Task: estimate the DFT (PBEsol) result for BiSbGa2O6 (space group Cm).
Answer: me* 0.40 mₑ

Task: estimate the r²SCAN+rVV10 result for PdSeICl (space group P-1).
Answer: me* 0.73 mₑ

Q: What does r²SCAN+rVV10 give for Rb4U3PuS12 (space group Im-3m)?
A: The me* is 8.60 mₑ.

Q: What does r2SCAN meta-GGA give for Na2ZnGeTe4 (space group I-4) (cell parameters taken from Na2ZnSnTe4)?
A: The me* is 1.44 mₑ.

Task: estimate the DFT (PBEsol) result for AuInGeSe2S2 (space group C2) (+0.8% strain applied along the [100] axis).
Answer: me* 0.10 mₑ

Task: estimate the DFT (PBEsol) result for half-Heusler TiNiGe (+1.6% strain applied along the [111] axis).
Answer: me* 0.89 mₑ

Task: estimate the r²SCAN+D3(BJ)-ATM result for C4H3N3 (space group Pc) (+4.5% uniaxial strain along [001]) (remark: doubtful).
Answer: me* 3.40 mₑ

Q: What does r²SCAN+rVV10 give for Cs2TiTe2Se (space group P-1)?
A: The me* is 48.00 mₑ.

Task: estimate the r²SCAN+rVV10 result for SnGe3Te4 (space group Pmn21).
Answer: me* 0.42 mₑ

Task: estimate the mBJ result for Sb2S2Se (space group R-3m).
Answer: me* 0.25 mₑ

Task: estimate the TM result for ScGa5B2N8 (space group P3m1) (on the lattice of ScAl5B2N8).
Answer: me* 0.82 mₑ

Task: estimate the r2SCAN meta-GGA result for La3NiGaS7 (space group P63).
Answer: me* 5.40 mₑ

Task: estimate the r²SCAN+rVV10 result for LuSeBr (space group Pmmn).
Answer: me* 0.74 mₑ

Q: What does r2SCAN meta-GGA give for SnGeTiO6 (space group P312)?
A: The me* is 0.96 mₑ.

Q: What does r²SCAN+rVV10 give for TbTmS2Br2 (space group Pmm2)?
A: The me* is 0.81 mₑ.

Task: estimate the r²SCAN+rVV10 result for C15H11N3O4S (space group P21).
Answer: me* 3.30 mₑ

Task: estimate the r2SCAN meta-GGA result for Nd2B8O15 (space group P2/c).
Answer: me* 2.70 mₑ

Q: What does HSE06 hybrid DFT give for La4PtO8 (space group Cmmm)?
A: The me* is 0.52 mₑ.

Task: estimate the r²SCAN+rVV10 result for SrSbS2I (space group P21/m).
Answer: me* 0.36 mₑ

Q: What does HISS give for HgCoC4N4Se4 (space group I-4) ((001) biaxial strain, ε = -0.8%)?
A: The me* is 4.28 mₑ.

Q: What does r²SCAN+D4 give for K5H4Cl (space group Immm)?
A: The me* is 0.63 mₑ.

Task: estimate the rev-vdW-DF2 result for ZnAs2Te (space group R3m) (under biaxial strain of +1% in the (0001) plane, other dimensions fixed) (remark: doubtful).
Answer: me* 0.21 mₑ

Task: estimate the r²SCAN+U+rVV10 result for Rb2MnGeCl6 (space group Fm-3m).
Answer: me* 0.50 mₑ

Task: estimate the r²SCAN+rVV10 result for CaAl2Te4 (space group I422).
Answer: me* 0.30 mₑ